DFT results

Cu2Pd9Fe [P4/mmm, #123]
functional: r²SCAN
cell volume: 170.8 Å³
number of atoms in the cell: 12

CoFeO4B warwickite [Pnma, #62]
functional: r2SCAN+U
cell volume: 273.0 Å³
number of formula units Z: 4

Al4AsBi3 [Pmm2, #25]
functional: r²SCAN
cell volume (Z = 1): 236.9 Å³
volume per atom: 29.61 Å³

AlCo2AgTe4 [I-42m, #121]
functional: r²SCAN
remark: not the ground state; doubtful
cell volume: 418.8 Å³
number of atoms in the cell: 16

Fe4Ca4P4CN3 [I4mm, #107]
functional: r²SCAN
cell volume (Z = 2): 432.6 Å³

Na2K2SiO4 [C2/m, #12]
functional: GGA-PBEsol
cell volume (Z = 2): 244.2 Å³

ZrCoSi [Imm2]
functional: r²SCAN
cell volume: 179.9 Å³
number of formula units Z: 4

InCd2AgS4 [Pmn2_1, #31]
functional: HSE06+D3
cell volume: 386.4 Å³
number of atoms in the cell: 16

Sn2TaS4Se2 [Cm, #8]
functional: rVV10
cell volume (18 atoms): 439.3 Å³
volume per atom: 24.40 Å³

BaSrW2O8 [I-4]
functional: PET-MAD-S 1.6 (machine-learned potential)
cell volume: 377.0 Å³
number of atoms in the cell: 24

MgGeTeO6 [P42nm]
functional: r²SCAN
cell volume: 185.0 Å³
number of formula units Z: 2

V2AlC MAX phase [P63/mmc]
functional: r²SCAN
cell volume (Z = 2): 94.56 Å³

InPmBa2S5 [Cmc2_1, #36]
functional: r2SCAN+rVV10
cell volume (Z = 4): 973.4 Å³

AgCo6Ni [P4/mmm, #123]
functional: HSE
remark: doubtful: the cell isn't fully relaxed
cell volume (8 atoms): 102.6 Å³
volume per atom: 12.83 Å³

Te5Se3O16 [Pm, #6]
functional: r2SCAN+D3(BJ)
cell volume (24 atoms): 369.1 Å³

PtAuAgZn [P4mm]
functional: HSE03+SOC
cell volume: 63.70 Å³
number of atoms in the cell: 4

Rb2ScInIBr5 [P1]
functional: r2SCAN+D3(BJ)-ATM+SOC
cell volume: 371.0 Å³
number of atoms in the cell: 10
volume per atom: 37.10 Å³

CsGeI2Br [C2, #5]
functional: PET-OMat-S (machine-learned potential)
cell volume (20 atoms): 817.6 Å³
volume per atom: 40.88 Å³

Ni4Pt3Fe [Immm, #71]
functional: SevenNet-0 (machine-learned potential)
cell volume: 206.3 Å³
number of atoms in the cell: 16

Ag2CS3 [P2_1/m, #11]
functional: vdW-DF2
cell volume: 280.6 Å³
number of formula units Z: 2
volume per atom: 23.38 Å³

TiAg2BeO4 [I-42m, #121]
functional: r2SCAN+D3(BJ)
cell volume: 189.7 Å³
number of atoms in the cell: 16

KCa2PuO6 [R3]
functional: r2SCAN+U
cell volume (hexagonal axes, 30 atoms): 471.9 Å³
volume per atom: 15.73 Å³

Al3Ni2Ce [P6/mmm, #191]
functional: HSEsol
cell volume: 96.90 Å³
number of formula units Z: 1

Zr3YF15 [P-1, #2]
functional: r²SCAN
cell volume (76 atoms): 1004 Å³

Pd2Mg3 [P-3m1]
functional: GGA-PBEsol
cell volume (Z = 1): 92.36 Å³

TaSr3KO6 [R-3c, #167]
functional: r²SCAN
cell volume (hexagonal axes): 1011 Å³
number of formula units Z: 6

LiZnP [F-43m]
functional: r2SCAN+D3(BJ)
cell volume (12 atoms): 181.2 Å³
volume per atom: 15.10 Å³

RhNaRb2Br6 [P-3m1, #164]
functional: r²SCAN
cell volume: 333.0 Å³
number of atoms in the cell: 10

Hf5O2 [C2/c, #15]
functional: r²SCAN
cell volume: 457.5 Å³
number of atoms in the cell: 28

ZrHfCN [Pmn2_1, #31]
functional: MACE-MPA-0 (machine-learned potential)
cell volume: 98.70 Å³
number of formula units Z: 2

Zn2Mg4Li3 [P-3m1, #164]
functional: r²SCAN
cell volume: 162.1 Å³
number of atoms in the cell: 9

Ga2Zn3Pt3 [Pm, #6]
functional: GGA-PBE
cell volume (8 atoms): 121.7 Å³
volume per atom: 15.21 Å³